| compound | space group | functional | shear modulus G [GPa] | elastic modulus [GPa] | Poisson's ratio σ | density [g/cm^3] | incompressibility K [GPa] | elastic anisotropy (universal index) |
|---|---|---|---|---|---|---|---|---|
| BaIn2(P2O7)2 | C2/c | r2SCAN meta-GGA | 41.1 | 99.5 | 0.21 | 4.21 | 54.7 | 0.83 |